Formula	Symmetry	Theory	Conventional cell volume (hexagonal axes, 12 atoms) [Å³]
NaBr3	R-3m	r2SCAN	423.2